Task: estimate the r2SCAN meta-GGA result for Cu₈Ga₃ (C2/m, no. 12).
Answer: 3d-projected local density of states at the Fermi level per eV per copper atom 0.092, 4s-projected local density of states at the Fermi level per eV per gallium atom 0.074 and 4p-projected local density of states at the Fermi level per eV per gallium atom 0.42

Q: What does r2SCAN meta-GGA give for Zr₂ZnN (R3̄m, no. 166)?
A: The ΔH_f is -1.08 eV/atom.

Task: estimate the r2SCAN meta-GGA result for CaPb₃ (Pm3̄m, no. 221).
Answer: calculated band gap with SOC 0.00 eV
In experiments on it, the band gap is 0 eV (L1_2, a metal, no gap).

Task: estimate the r2SCAN meta-GGA result for TaNb₃As₂P₂ (C2, no. 5) (under biaxial strain of +4.5% in the (001) plane).
Answer: average DOS within approximately ±0.2 eV of the Fermi level 0.178 states/eV per atom, ΔE vs. the undeformed cell 76.66 meV atom⁻¹ and half-trace of the in-plane stress tensor (compression negative) 15.00 GPa

Task: estimate the r2SCAN meta-GGA result for WMn2B (Cmcm) (remark: metallic, and in good metals electrons carry most of the heat).
Answer: Pugh's ductility index (B/G) 1.51, longitudinal sound velocity 6.38 km/s, v_t 3.78 km/s, average sound speed v_avg 4.19 km/s, Debye temperature 564 K and glass limit of κ_lat 1.6 W/(m K)

Task: estimate the r2SCAN with HSE06 band edges result for N_S in CaAgScS₃ (P2₁/m, no. 11) (2e (0.57, 0.25, 0.37), under optimal growth conditions for forming this defect).
Answer: ΔH_f (E_F = E_VBM + E_g/2) 2.17 eV

Task: estimate the r2SCAN+rVV10 result for InAlSb2 (I-42d).
Answer: vibrational free energy at 50 K 28 meV atom⁻¹, vibrational free energy at 100 K 23 meV atom⁻¹, vibrational free energy at 200 K -1 meV atom⁻¹, vibrational free energy at 298 K -35 meV atom⁻¹, vibrational free energy at 600 K -183 meV atom⁻¹ and vibrational free energy at 1000 K -438 meV atom⁻¹

Q: What does r2SCAN+rVV10 give for VN (100) grown on PdSe₂ (001) (remark: this method failed a lab check: work of separation)?
A: The work of separation (WoS) is 1.00 J/m2.

Task: estimate the r2SCAN+rVV10 result for a random alloy of SiS0.222Se1.778 (Ibam).
Answer: volume per atom 27.6 Å3/atom

Q: What does r2SCAN+rVV10 with HSE06 band edges give for BaCl₂ (100) contacted by CoSi (100) (remark: this method failed a lab check: a barrier's change between two metals on one substrate)?
A: The n-SBH is 2.33 eV and the p-SBH is 3.92 eV.

Q: What does r2SCAN meta-GGA give for Mg₂SiGeAs₄ (I4̄, no. 82)?
A: The lowest optical-branch frequency at the BZ center (negative for an imaginary mode) is 81.30 cm⁻¹.

Task: estimate the r2SCAN meta-GGA result for Cd 3d core-level photoemission in Na₆LiCd (C2/m, no. 12) (reference: cadmium, in space group 194).
Answer: XPS binding energy referenced to E_F 404.72 eV, shift in binding energy -0.48 eV, initial-state contribution to the core-level shift -0.40 eV and final-state contribution to the core-level shift -0.09 eV

Q: What does HSE06 hybrid DFT give for Ba₂PN₃ (Cmcm, no. 63)?
A: The calculated E_g (direct) is 2.68 eV and the calculated band gap with SOC is 2.61 eV.

Q: What does DFT (PBEsol) give for Hf₃SnN (Cmcm, no. 63)?
A: The volume per atom is 17.2 Å3/atom.

Q: What does r2SCAN meta-GGA give for Ru₆ZnSi₅ (Immm, no. 71)?
A: The K_0 is 270 GPa.

Task: estimate the r2SCAN meta-GGA result for BaMg₂P₂(001) (I4/mmm, no. 139) (outermost layer half a layer of Ba, subsurface P, from the bulk band edges).
Answer: valence band maximum below the vacuum level 1.88 eV